RhMnTi2 [P4/mmm] / r²SCAN / unit cell volume 55.04 Å³ / number of formula units Z 1
SiSn [F-43m] / MACE-MPA-0 (machine-learned potential) / cell volume V 218.3 Å³ / number of formula units Z 4
chalcopyrite cadmium silicon diarsenide [I-42d] / SevenNet-l3i5 (machine-learned potential) / unit cell volume (16 atoms) 397.6 Å³ / volume per atom 24.85 Å³
Ga8Cd7HgP8S8 [P1] / r2SCANh / unit cell volume 716.8 Å³ / number of atoms in the cell 32
SnLu4CN2 [P3m1] / r²SCAN / volume of the unit cell (8 atoms) 134.1 Å³
NaBrF4 [I4/mcm] / r²SCAN / cell volume V (Z = 4) 339.8 Å³
BiCo2O6 [P-31m] / GGA-PBEsol / cell volume (Z = 1) 95.95 Å³
Mg2PtO4 [Cm] / r²SCAN / unit cell volume 621.0 Å³ / number of atoms in the cell 56